First-principles data

## Fe6 Ge4 Mg1 (R-3m)
r²SCAN results
Fe 3d projected DOS at the Fermi level (states/eV per Fe atom): 0.44
Ge 4s projected DOS at the Fermi level (states/eV per Ge atom): 0.044
Ge 4p projected DOS at the Fermi level (states/eV per Ge atom): 0.19

## Ca5 Ga1 Mg2 Zn2 (P4/mbm)
r²SCAN results
Ca 3d projected DOS at the Fermi level (states/eV per Ca atom): 0.67
Zn 3d projected DOS at the Fermi level (states/eV per Zn atom): 0.004
Ga 4s projected DOS at the Fermi level (states/eV per Ga atom): 0.031
Ga 4p projected DOS at the Fermi level (states/eV per Ga atom): 0.79